DFT results

Task: estimate the r2SCAN with HSE06 band edges result for Mo on Mg's site in Mg3MoN4 (space group Pmn21) (site 4b at 0.25 0.33 0.5).
Answer: photoluminescence linewidth at 300 K for recombination of a valence-band hole with the defect in charge state +1 0.54 eV

Task: estimate the r²SCAN result for Y2ScAuC (space group P4/mmm).
Answer: average Bader volume of Y 16.2 Å^3, average Bader volume of Sc 12.5 Å^3, average Bader volume of Au 42.1 Å^3 and average Bader volume of C 18.4 Å^3

Q: What does revTPSS give for Sr2Ag2Al (space group Fdd2)?
A: The ΔHf is -0.21 eV atom⁻¹.

Q: What does DD-RSH-CAM give for the H interstitial in B2CS (space group I-42d)?
A: The transition level ε(+/-) measured from the VBM is 1.57 eV and the transition level ε(+/-) measured down from the CBM is 0.74 eV.